DFT results

Calculations on InLaSeS in #6 with WC yield a volume of the conventional unit cell (Z = 1) of 98.27 Å³.

Calculations on Cd<sub>2</sub>HgTe<sub>3</sub> in #9 with B3LYP yield a unit cell volume (24 atoms) of 895.9 Å³ and a volume per atom of 37.33 Å³.